According to DFT (r2SCAN), rhombohedral Cu3BiRb2F12 in R-3m has a site moments (Cu) of 0.96 μB. According to DFT (r2SCAN), the (11-20) surface of Rb3H6TeO6Cl3 in R-3c (ending in Cl over 2 Rb) has an outer atoms move out from slab middle (Cl) of -0.04 Å.